Calculated properties

orthorhombic TaWB (Cmcm)
functional: DFT (r2SCAN)
single-crystal elastic constant C44: 176 GPa
single-crystal elastic constant C55: 224 GPa
single-crystal elastic constant C66: 199 GPa

orthorhombic MnCoB (Pmma)
functional: DFT (r2SCAN)
single-crystal elastic constant C44: 196 GPa
single-crystal elastic constant C55: 159 GPa
single-crystal elastic constant C66: 190 GPa

monoclinic Sr2Cu(AsO4)2 (C2/m)
functional: DFT (r2SCAN)
single-crystal elastic constant C11: 123 GPa
single-crystal elastic constant C12: 45.5 GPa
single-crystal elastic constant C13: 33.9 GPa
single-crystal elastic constant C22: 167 GPa
single-crystal elastic constant C23: 27.5 GPa
single-crystal elastic constant C33: 88.6 GPa

monoclinic YAg2F6 (C2/m)
functional: DFT (r2SCAN)
remark: elastically unstable
single-crystal elastic constant C11: 136 GPa
single-crystal elastic constant C12: 40.0 GPa
single-crystal elastic constant C13: 63.5 GPa
single-crystal elastic constant C22: 80.2 GPa
single-crystal elastic constant C23: 46.5 GPa
single-crystal elastic constant C33: 107 GPa